Computed values

## NbSiO4 in I41/amd
DFT (PBE) results
net moment: 0.00 μB/formula unit